| compound | space group | method | result |
|---|---|---|---|
| ZrTiPd2Si4 | P4mm | r2SCAN+SOC | unit cell volume (8 atoms) 123.9 Å³ |
| hcp Ta | P63/mmc | MACE-MPA-0 (machine-learned potential) | unit cell volume 37.12 Å³; number of atoms in the cell 2; volume per atom 18.56 Å³ |